Computed values

[r²SCAN+rVV10] Cs₂CuAmBr₆ (space group Fm3̄m, no. 225): CIE 1976 lightness = 38, CIE 1976 a* coordinate = -2, CIELAB b* = -3, metric chroma C*ab = 4
[r2SCAN meta-GGA] PtIn₃ (space group Cmcm, no. 63): CIE 1976 lightness = 86, CIE 1976 a* coordinate = 2, CIELAB b* = -1, metric chroma C*ab = 3
[r2SCAN meta-GGA] Zr₆CoCu (space group I4/mmm, no. 139): CIE 1976 lightness = 81, CIE 1976 a* coordinate = 3, CIELAB b* = 4, metric chroma C*ab = 5
[r2SCAN meta-GGA] Zr₆GaSn₂ (space group P6̄2m, no. 189): CIE 1976 lightness = 72, CIE 1976 a* coordinate = 13, CIELAB b* = 0.00, metric chroma C*ab = 13